Calculated properties

| crystal | symmetry | system | theory | E_ZPL (hole capture, initial charge -1) [eV] | Franck–Condon relaxation energy on hole trapping by the -1 charge state [eV] | mean phonon energy ħω for hole capture at q = -1 [meV] | Huang–Rhys factor S (lower bound, hole capture, q = -1) | classical nonradiative hole-trapping barrier (defect charge -1 before capture) [eV] | PL peak position for radiative hole capture by the -1 charge state [eV] |
|---|---|---|---|---|---|---|---|---|---|
| trigonal BaSi4O9 | P321 | O-site vacancy (V_O), site 6g at 0.11 0.79 0.33 | r2SCAN with HSE06 band edges | 5.98 | 1.52 | 71 | 21.3 | 3.26 | 4.45 |